Crystal & Space group & Functional & Hull distance [meV/atom] & Atomization energy per atom [eV atom⁻¹] & Density ρ [g cm⁻³] \\
\hline
monoclinic H$_3$P$_{11}$ & Cm, monoclinic & r2SCAN+rVV10 & 35 & 3.26 & 2.14 \\